DFT results

formula; space group; method; result
Ni7Pt2; P-62m; PBEsol; bulk modulus 230 GPa
Ag1 I4 Mn1 Na1; I-4, no. 82; r2SCAN+U+rVV10; "⟨q_Bader⟩(Na) 0.86 e; ⟨q_Bader⟩(Ag) 0.33 e; ⟨q_Bader⟩(Mn) 1.16 e; ⟨q_Bader⟩(I) -0.59 e"
Ba1 Bi2 Rh1; Cmcm, no. 63; r2SCAN+rVV10; mean atomic volume 29.6 Å^3/atom
Ir1 Ru1 Sn1 Ti1; I-4m2, no. 119; PBEsol; formation energy -0.56 eV atom⁻¹